| compound | symmetry | theory | result |
|---|---|---|---|
| Cd2SSe | R3m | PBE | unit cell volume (hexagonal axes) 339.8 Å³; number of formula units Z 3; volume per atom 28.32 Å³ |
| LaPtO4 | P-1 | PET-OMat-S (machine-learned potential) | unit cell volume 88.51 Å³; number of formula units Z 1; volume per atom 14.75 Å³ |
| Fr2ScInI6 | Fm-3m | HSE06 | unit cell volume 1938 Å³; number of atoms in the cell 40; volume per atom 48.44 Å³ |
| Sc2V3O8 | C2/m | r2SCAN | unit cell volume 281.3 Å³; number of atoms in the cell 26; volume per atom 10.82 Å³ |
| HgInO2 | P6_3/mmc | PBEsol | unit cell volume 125.6 Å³; number of formula units Z 2; volume per atom 15.70 Å³ |
| SnBi2Se4 | I-4m2 | PET-OMat-S (machine-learned potential) | unit cell volume (Z = 2) 419.8 Å³ |
| Mg2Cu3O5 | R3m | MACE-MPA-0 (machine-learned potential) | unit cell volume (hexagonal axes) 358.1 Å³; number of formula units Z 3 |
| Hf3CN2 | C2/m | r2SCAN | unit cell volume (12 atoms) 141.8 Å³ |
| ScCoNi3As4 | Pm | r2SCAN+rVV10 | unit cell volume (Z = 6) 787.3 Å³ |
| Hf3TaFe4 | P4/mmm | r2SCAN | unit cell volume (Z = 1) 120.5 Å³ |
| RuNi3Si4 | R3 | PBE | unit cell volume (hexagonal axes, 24 atoms) 286.1 Å³ |
| FeSb2 | Pnnm | PBE | unit cell volume (6 atoms) 123.9 Å³ |